Simulation summary

Crystal, Case, Theory, Remark, Result, experimental value
thallium(0001) contact to 1L-WSSe (S side down), -, r²SCAN+rVV10 with HSE06 band edges, "this method failed a lab check: a barrier's change between two contacts, against spectra", Schottky barrier to the conduction band 0.208 eV; Schottky barrier to the valence band 1.72 eV, -
ZrPd3 on Ga2AsSb(001), -, r²SCAN with HSE06 band edges, this method failed its lab check, Schottky barrier to the conduction band 0.10 eV; Schottky barrier to the valence band 0.31 eV, -
aluminum(111)/lanthanum oxyorthosilicate (100) stack, -, r²SCAN+rVV10 with HSE06 band edges, this method failed a lab check: a barrier's change between two metals on one substrate, Schottky barrier to the conduction band 2.01 eV; Schottky barrier to the valence band 4.23 eV, -
film of diplatinum silicide on 3C-SiC(001), -, r²SCAN with HSE06 band edges, this method failed its lab check, Schottky barrier to the conduction band 0.45 eV; Schottky barrier to the valence band 1.77 eV, "Pt2Si on SiC (α): Schottky barrier for electrons = 1.26 eV (n-type, polycrystalline silicide contact)"
TiW(100) [bcc (100)]/Sr2ZnN2(001) stack, -, r²SCAN+rVV10 with HSE06 band edges, this method failed a lab check: a barrier's change between two metals on one substrate, Schottky barrier to the conduction band 0.31 eV; Schottky barrier to the valence band 1.31 eV, -
TiIr3(110)/lanthanum ferrite (100) stack, -, r²SCAN+rVV10 with HSE06 band edges, this method failed a lab check: a barrier's change between two metals on one substrate, Schottky barrier to the conduction band 1.53 eV; Schottky barrier to the valence band 2.13 eV, -
film of NbSn2 on InAlAs2(001), -, r²SCAN with HSE06 band edges, this method failed its lab check, Schottky barrier to the conduction band 0.63 eV; Schottky barrier to the valence band 0.73 eV, -
copper(100)/tetragonal hafnium oxide (001) stack, -, r²SCAN+rVV10 with HSE06 band edges, this method failed a lab check: a barrier's change between two metals on one substrate, Schottky barrier to the conduction band 1.55 eV; Schottky barrier to the valence band 4.76 eV, -
zirconium dihydride (101)/tetragonal lead titanate (100) stack, -, r²SCAN+rVV10 with HSE06 band edges, this method failed a lab check: a barrier's change between two metals on one substrate, Schottky barrier to the conduction band 0.25 eV; Schottky barrier to the valence band 2.61 eV, -
film of cobalt on AlGaN2(000-1), -, r²SCAN with HSE06 band edges, this method failed its lab check, Schottky barrier to the conduction band 2.03 eV; Schottky barrier to the valence band 2.16 eV, -
platinum silicide (011)/tin dioxide (101) stack, -, r²SCAN+rVV10 with HSE06 band edges, this method failed a lab check: a barrier's change between two metals on one substrate, Schottky barrier to the conduction band -0.281 eV; Schottky barrier to the valence band 3.13 eV, -
monolayer ZrSe2 on Ni(100), -, r²SCAN+rVV10 with HSE06 band edges, "this method failed a lab check: a barrier's change between two contacts, against spectra", Schottky barrier to the conduction band 0.31 eV; Schottky barrier to the valence band 0.732 eV, -
film of palladium on indium phosphide (110), -, r²SCAN with HSE06 band edges, this method failed a lab check: a barrier's change between two contacts on one III–V crystal; this method failed a lab check: a barrier's change between two nitrides or other such compounds on Si or Ge, Schottky barrier to the conduction band 0.398 eV; Schottky barrier to the valence band 0.938 eV, "Pd on InP: Schottky barrier for electrons = 0.41 eV (300 K, n-type; average where reported values spread), Schottky barrier for holes = 0.82 eV ((100) face, 300 K, p-type, chemically etched surface, I-V)"
film of Pt7Cu on 6H-SiC(000-1), -, r²SCAN with HSE06 band edges, this method failed its lab check, Schottky barrier to the conduction band 0.93 eV; Schottky barrier to the valence band 1.98 eV, -
CuAl on GaAs(001), -, r²SCAN with HSE06 band edges, this method failed its lab check, Schottky barrier to the conduction band 0.43 eV; Schottky barrier to the valence band 0.79 eV, -
film of ScPd2Ga on diamond(001), -, r²SCAN with HSE06 band edges, this method failed its lab check, Schottky barrier to the conduction band 4.19 eV; Schottky barrier to the valence band 1.11 eV, -
film of cobalt monosilicide on zinc selenide (110), -, r²SCAN with HSE06 band edges, this method failed a lab check: a barrier's change between two contacts on one III–V crystal; this method failed a lab check: a barrier's change between two nitrides or other such compounds on Si or Ge, Schottky barrier to the conduction band 0.971 eV; Schottky barrier to the valence band 1.32 eV, -
film of NbCrN on silicon(111), -, r²SCAN with HSE06 band edges, this method failed its lab check, Schottky barrier to the conduction band 0.49 eV; Schottky barrier to the valence band 0.63 eV, -
"film of Hf3Si2 on silicon(001), with interfacial B", -, r²SCAN with HSE06 band edges, this method failed its lab check, Schottky barrier to the conduction band 0.27 eV; Schottky barrier to the valence band 0.85 eV, -
4H-SiC–amorphous Al0.7Si0.3O1.2N0.3 interface, -, r²SCAN with hybrid band edges, a learned potential made the glass; this method failed a lab check: barrier for electrons, "conduction band offset (CBO, Al0.7Si0.3O1.2N0.3 relative to 4H-SiC) 1.086 eV", -
nickel disilicide (111)/xenon(111) stack, -, r²SCAN+rVV10 with HSE06 band edges, this method failed a lab check: a barrier's change between two metals on one substrate, Schottky barrier to the conduction band 3.36 eV; Schottky barrier to the valence band 3.61 eV, -
Pd3Sn on ZnO(10-10), -, r²SCAN with HSE06 band edges, this method failed its lab check, Schottky barrier to the conduction band 0.03 eV; Schottky barrier to the valence band 2.47 eV, -
lanthanum dihydride (110)/cadmium telluride (110) stack, -, r²SCAN+rVV10 with HSE06 band edges, this method failed a lab check: a barrier's change between two metals on one substrate, Schottky barrier to the conduction band 0.25 eV; Schottky barrier to the valence band 1.04 eV, -
bismuth iridate (111)/hexagonal silicon nitride (0001) stack, -, r²SCAN+rVV10 with HSE06 band edges, this method failed a lab check: a barrier's change between two metals on one substrate, Schottky barrier to the conduction band 5.11 eV; Schottky barrier to the valence band 0.68 eV, -
film of platinum on silicon(110), -, r²SCAN with HSE06 band edges, -, Schottky barrier to the conduction band 0.66 eV; Schottky barrier to the valence band 0.46 eV, "Pt on Si: Schottky barrier for electrons = 0.9 eV (n-type, typical value), Schottky barrier for holes = 0.25 eV (p-type; thin platinum silicide layer forms at interface)"
LuMg(100)/monoclinic HZO(001) [ferroelectric hafnia (100)] stack, -, r²SCAN+rVV10 with HSE06 band edges, this method failed a lab check: a barrier's change between two metals on one substrate, Schottky barrier to the conduction band 1.04 eV; Schottky barrier to the valence band 4.68 eV, -
aluminum(111)/yttrium fluoride (111) stack, -, r²SCAN+rVV10 with HSE06 band edges, -, Schottky barrier to the conduction band 3.10 eV, -
film of Ca2In on silicon(110), -, r²SCAN with HSE06 band edges, this method failed its lab check, Schottky barrier to the conduction band 0.41 eV; Schottky barrier to the valence band 0.70 eV, -
rhodium(111)/magnesium antimonate (101) stack, -, r²SCAN+rVV10 with HSE06 band edges, this method failed a lab check: a barrier's change between two metals on one substrate, Schottky barrier to the conduction band 0.549 eV; Schottky barrier to the valence band 2.72 eV, -
zirconium disilicide (021)/CaAgP(10-10) stack, -, r²SCAN+rVV10 with HSE06 band edges, this method failed a lab check: a barrier's change between two metals on one substrate, Schottky barrier to the conduction band -0.13 eV; Schottky barrier to the valence band 0.27 eV, -
molybdenum diphosphide (111)/barium metasilicate (001) stack, -, r²SCAN+rVV10 with HSE06 band edges, this method failed a lab check: a barrier's change between two metals on one substrate, Schottky barrier to the conduction band 2.79 eV; Schottky barrier to the valence band 3.67 eV, -
substitutional Hf on the Ni site at the NiSi(100)/Si(111) interface, 1.3 × 10¹⁴ atoms per square centimeter, r²SCAN, another sort of site lies lower; an idealized interface; this method failed its lab check, "electron injection barrier at the contact 0.36 eV; Schottky barrier height to p-type material, φBp 0.41 eV", -